{"formula": "Li4FeCr3O8", "sg": "C2/m", "xc": "r2SCAN+U", "volume of the unit cell (Z = 2) [Å³]": 282.6}
{"formula": "Al2CaPtZn", "sg": "I4mm", "xc": "SevenNet-l3i5 (machine-learned potential)", "unit cell volume (10 atoms) [Å³]": 196.1}
{"formula": "InMo3", "sg": "Fm-3m", "xc": "PET-MAD-S 1.6 (machine-learned potential)", "volume of the unit cell (Z = 4) [Å³]": 267.6, "volume per atom [Å³]": 16.72}
{"formula": "CuRhSi2Zr", "sg": "I-4m2", "xc": "r²SCAN", "cell volume V (Z = 2) [Å³]": 147.2}
{"formula": "Y4MgAg3", "sg": "Im-3m", "xc": "PBEsol", "unit cell volume [Å³]": 378.9, "number of formula units Z": 2, "volume per atom [Å³]": 23.68}
{"formula": "Ca2LaS3", "sg": "P-3m1", "xc": "BLYP", "volume of the conventional unit cell [Å³]": 152.2, "number of atoms in the cell": 6, "volume per atom [Å³]": 25.36}
{"formula": "Lu3S4Sc3Se4", "sg": "P-1", "xc": "MACE-MPA-0 (machine-learned potential)", "unit-cell volume [Å³]": 319.4, "number of atoms in the cell": 14}
{"formula": "Hg3Te4Zn", "sg": "R3m", "xc": "Stillinger-Weber (force field)", "conventional cell volume (hexagonal axes) [Å³]": 773.4, "number of formula units Z": 3}
{"formula": "S3Y2", "sg": "Fddd", "xc": "CHGNet 0.3.0 (machine-learned potential)", "conventional cell volume [Å³]": 2117, "number of formula units Z": 16, "volume per atom [Å³]": 26.46}
{"formula": "CV2Zr", "sg": "Cmcm", "xc": "HISS+SOC", "unit cell volume [Å³]": 201.9, "number of formula units Z": 4, "volume per atom [Å³]": 12.62}
{"formula": "IrPtRhTi", "sg": "Pmmm", "xc": "r²SCAN", "cell volume (Z = 1) [Å³]": 57.40}
{"formula": "CoFe5Ga6", "sg": "Cmmm", "xc": "r²SCAN", "unit-cell volume (Z = 2) [Å³]": 306.2, "volume per atom [Å³]": 12.76}
{"formula": "CsCl-type RuTi", "xc": "PBE", "volume of the conventional unit cell [Å³]": 29.43, "number of formula units Z": 1}
{"formula": "AgAlS2", "sg": "P3m1", "xc": "LDA", "cell volume [Å³]": 69.59, "number of atoms in the cell": 4}
{"formula": "P2PdS6", "sg": "C2", "xc": "r2SCAN+D3(BJ)", "cell volume (18 atoms) [Å³]": 373.1}
{"formula": "LiNaS", "sg": "Pnma", "xc": "r2SCAN+rVV10", "cell volume V [Å³]": 201.6, "number of atoms in the cell": 12}
{"formula": "LaNaO4V", "sg": "I4mm", "xc": "PBE", "volume of the unit cell (14 atoms) [Å³]": 177.9}
{"formula": "CaCoF4", "sg": "Cmmm", "xc": "PBEsol", "volume of the conventional unit cell (Z = 2) [Å³]": 161.8}
{"formula": "BSnTa3", "sg": "Cmcm", "xc": "r²SCAN", "cell volume (Z = 4) [Å³]": 323.8}
{"formula": "TaWSi4", "sg": "P4/mmm", "xc": "r2SCAN+rVV10", "volume of the conventional unit cell [Å³]": 83.10, "number of atoms in the cell": 6}
{"formula": "ω-Hf", "xc": "r²SCAN", "unit cell volume [Å³]": 66.18, "number of atoms in the cell": 3, "volume per atom [Å³]": 22.06}
{"formula": "C12H10CoN2O6", "sg": "C2/c", "xc": "r2SCAN+rVV10", "volume of the conventional unit cell (124 atoms) [Å³]": 1100}
{"formula": "B1 InN", "xc": "LAK", "volume of the unit cell (Z = 4) [Å³]": 104.3}
{"formula": "GaInTe4Tl2", "sg": "I-42m", "xc": "HSE06", "unit-cell volume [Å³]": 527.0, "number of formula units Z": 2}
{"formula": "Nb4I9Cl3", "sg": "P1", "xc": "r2SCAN+D4", "unit cell volume (16 atoms) [Å³]": 508.2}
{"formula": "MgPt14Ti", "sg": "P4/mmm", "xc": "r²SCAN", "cell volume [Å³]": 243.0, "number of atoms in the cell": 16, "volume per atom [Å³]": 15.19}
{"formula": "KB4N4", "sg": "P-6m2", "xc": "r2SCAN+rVV10", "volume of the conventional unit cell (9 atoms) [Å³]": 160.7}
{"formula": "A15 Cr3Ir", "xc": "PBE", "remark": "doubtful", "unit-cell volume (Z = 2) [Å³]": 100.2}
{"formula": "Ba2Rh2Zn", "sg": "R-3m", "xc": "PET-OMat-S (machine-learned potential)", "conventional cell volume (hexagonal axes, 15 atoms) [Å³]": 519.4}
{"formula": "H3Pd2Sr", "sg": "I4/mmm", "xc": "r²SCAN", "volume of the conventional unit cell (12 atoms) [Å³]": 142.4}
{"formula": "TiCr2Co9", "sg": "R3m", "xc": "r²SCAN", "unit cell volume (hexagonal axes, 36 atoms) [Å³]": 402.5}
{"formula": "HgPb2S2Se", "sg": "P3m1", "xc": "PBE+U", "unit cell volume [Å³]": 156.5, "number of formula units Z": 1}